Formula; Symmetry; Method; Result
ZnPdGa2Te5; P1, #1; r2SCAN+rVV10; cell volume V (Z = 8) 2035 Å³
Nb3Mn2Fe; P4/mmm, #123; DFT-r2SCAN; unit-cell volume (6 atoms) 85.85 Å³
In2Ga2NSb3; P3m1, #156; DFT-r2SCAN; volume of the conventional unit cell (Z = 1) 219.8 Å³
Pb2CdSe3; P-3m1, #164; DFT-PBE; unit cell volume (Z = 1) 166.7 Å³
ZnS; R3m, #160; DFT-PBEsol; "cell volume V (hexagonal axes, 24 atoms) 461.2 Å³; volume per atom 19.22 Å³"
LiMg6Cu; I4/mmm, #139; DFT-r2SCAN; "unit cell volume 312.3 Å³; number of atoms in the cell 16; volume per atom 19.52 Å³"
Nb6IrRh; Pm-3, #200; SCAN+rVV10; "cell volume V (Z = 1) 134.1 Å³; volume per atom 16.76 Å³"
Cs3BP2; C2/c, #15; DFT-r2SCAN; unit cell volume (24 atoms) 897.2 Å³
Zr4InBi; Cmmm, #65; DFT-r2SCAN; cell volume V (Z = 2) 276.7 Å³
Mg2MnCu3Sb3; Imm2, #44; DFT-r2SCAN; conventional cell volume (Z = 2) 349.4 Å³
HfNb2Te6; P-31m, #162; r2SCAN+D3(BJ); "unit cell volume (9 atoms) 250.6 Å³; volume per atom 27.84 Å³"
SrCd4La; F-43m; PET-MAD-S 1.6 (machine-learned potential); cell volume V (24 atoms) 631.2 Å³
TiFe4Sn; F-43m; DFT-r2SCAN; unit cell volume (Z = 4) 331.7 Å³
CdI2-type VBr2; P-3m1; DFT-r2SCAN; "conventional cell volume 80.25 Å³; number of atoms in the cell 3; volume per atom 26.75 Å³"
ordered LaSe1.75S0.25; P1, #1; DFT-PBEsol; "volume of the conventional unit cell 295.7 Å³; number of atoms in the cell 12"
delafossite ScCuO2; R-3m, #166; DFT-PBEsol; "cell volume (hexagonal axes) 151.3 Å³; number of formula units Z 3"